Simulation summary

According to DFT-r2SCAN, CuBa$_{2}$S$_{3}$ (Pnma) has a ρ of 4.58 g/cm3, a signed distance to the hull of all other phases (positive above) of 33 meV per atom, a crystal binding energy relative to isolated atoms of 4.49 eV atom⁻¹ and a Fermi-level density of states of 0.60 per eV per atom. According to r2SCAN+rVV10, amorphous Hf$_{0.73}$Si$_{0.15}$Bi$_{0.12}$O$_{1.94}$ (remark: a learned potential made the glass) has a mass density of 8.258 g/cm3, an elastic modulus (E) of 123.651 GPa, an average coordination number of the cations of 5.936, a mean bond length of 2.083 Å and a ΔE$_{f}$ of -3.354 eV atom⁻¹. At the DFT-r2SCAN level, MoTiN$_{2}$ (P6$_{3}$/mmc) shows a ρ of 7.27 g/cm3, a signed distance to the hull of all other phases (positive above) of 125 meV per atom, a crystal binding energy relative to isolated atoms of 6.09 eV atom⁻¹ and a Fermi-level density of states of 0.43 per eV per atom. At the r2SCAN+rVV10 level, ScGeIF$_{5}$ (Cm) shows a ρ of 3.23 g/cm3, a signed distance to the hull of all other phases (positive above) of 135 meV per atom and a crystal binding energy relative to isolated atoms of 4.67 eV atom⁻¹. According to DFT-r2SCAN, Zr$_{4}$Ca$_{3}$As$_{3}$ (C2/m) has a ρ of 5.02 g/cm3, a signed distance to the hull of all other phases (positive above) of 151 meV per atom, a crystal binding energy relative to isolated atoms of 4.64 eV atom⁻¹ and a Fermi-level density of states of 0.23 per eV per atom. According to r2SCAN+rVV10, Sb$_{2}$SiS$_{5}$ (P$\bar{1}$) has a ρ of 3.54 g/cm3, a signed distance to the hull of all other phases (positive above) of 63 meV per atom and a crystal binding energy relative to isolated atoms of 3.64 eV atom⁻¹. According to DFT-r2SCAN, Sn$_{5}$In$_{2}$Mg (Imm2) has a ρ of 6.70 g/cm3. At the r2SCAN+rVV10 level, VPtSbS$_{6}$ (P2/m) shows a ρ of 5.04 g/cm3, a signed distance to the hull of all other phases (positive above) of 14 meV per atom and a crystal binding energy relative to isolated atoms of 4.17 eV atom⁻¹.